ZnTe (F-43m), +1% uniaxial strain along [111] by PBEsol on HSE06 bands + spin-orbit coupling → direction-averaged μe at room temperature 1416 cm² V⁻¹ s⁻¹, electron mobility parallel to the applied stress at room temperature 1442 cm² V⁻¹ s⁻¹, electron mobility μe at room temperature averaged over directions normal to the stress axis 1402 cm² V⁻¹ s⁻¹, 300 K hole mobility μp, avg. over crystal directions 196.2 cm² V⁻¹ s⁻¹, longitudinal hole mobility μh (along the stress, T = 300 K) 113.8 cm² V⁻¹ s⁻¹, average hole mobility perpendicular to the stress at room temperature 237.4 cm² V⁻¹ s⁻¹ [measured: unstrained ZnTe (F-43m): electron mobility 350 cm²/(V s), hole mobility 100 cm²/(V s) (298 K)]
anatase TiO2 (#141), under biaxial strain of +2% in the (001) plane, other dimensions fixed by PBEsol+D3(BJ) → calculated minimum direct band gap 2.342 eV [measured: unstrained TiO2 (anatase, I41/amd): smallest direct gap 3.5 eV]
tetragonal Pd6TlBi (#123) by DFT-r2SCAN → mass per unit volume 12.96 g/cm3, formation energy with respect to competing phases -24 meV atom⁻¹, cohesive energy Ec 3.89 eV/atom, density of states at the Fermi level 0.16 per eV per atom
MgZnO2 (P3m1), +3% uniaxial strain along [0001] by DFT-PBEsol → lattice parameter a 3.238 angstrom, unit cell dimension c 5.284 angstrom, mass per unit volume 4.212 g/cm3, average nearest-neighbor distance ⟨dNN⟩ 1.978 angstrom, shortest O–neighbor distance in the first coordination shell 1.968 angstrom, distance from oxygen to the furthest atom in its first coordination sphere 2.000 angstrom
delafossite CuInO2 by DFT-PBEsol → bulk modulus 135 GPa
tetragonal MgHgGeS4 (#82) by r2SCAN+rVV10 → cell volume per atom 22.9 Å³ per atom
monoclinic Ba2Cr2Se3S (#6) by DFT-PBE → calculated direct band gap 0.90 eV
tetragonal ThUSb4 (#99) by r2SCAN+rVV10 → cell volume per atom 28.5 Å³ per atom
BaZnO2 (Cmcm), ion: Mn2+ by r2SCAN+U, scaled to measurement → Mn²⁺ emission energy (r2SCAN+U) 2.24 eV
rhombohedral Sb (R-3m), -2.25% uniaxial strain along [1-100], other dimensions held by DFT-r2SCAN (remark: doubtful) → average DOS within approximately ±0.2 eV of the Fermi level 0.082 states/eV per atom
rhombohedral Ga4GeSiS4 (#160) by r2SCAN+rVV10 → VB1–VB2 splitting at the VBM 0.00 eV, closest approach in energy of the next band to the lowest conduction band in the vicinity of the CBM 0.16 eV, minimum energy spacing between the highest and second-highest valence bands near the band edge 0.00 eV, mean conduction-band effective mass parallel to the layers 0.35 m₀
beta-Si3N4, (0001)-oriented surface, 7.3 Å thick by rVV10 (remark: doubtful: it includes the strain energy of another functional's geometry) → surface energy σ 2.95 J m⁻² [measured: Si3N4 (phase not stated): mean surface energy 1.8 J/m² (powder, clean, not oxidised)]
tetragonal Ra2CuWO6 (#139) by DFT-r2SCAN → mass per unit volume 9.29 g/cm3, formation energy with respect to competing phases 26 meV atom⁻¹, cohesive energy Ec 5.60 eV/atom
double perovskite Bi2NiMnO6 (#14) by DFT-r2SCAN → largest atomic magnetic moment 2.61 μB, volume magnetization μ0M 0.51 T, min(E_non-FM) − EFM 4 meV per magnetic atom [measured: Bi2NiMnO6 (monoclinic double perovskite, C2): saturation moment per atom 0.41 μB (ceramic, 5 K, magnetic hysteresis loop)]
rhombohedral InAlN2 (#160), with the lattice vectors of GaAlN2 by vdW-DF-cx → calculated band gap Eg 1.09 eV [measured: Al0.5In0.5N (alloy, wurtzite, P63mc): optical gap 2.56 eV (film, sputtered on sapphire, degenerate n-type 10^20-10^21 cm-3, Burstein-Moss shifted)]
Bi7Ni2Fe3O18 (P3) by r2SCAN+U, an upper bound → polar well depth 33.6 meV atom⁻¹, polarization switching barrier 50.1 meV atom⁻¹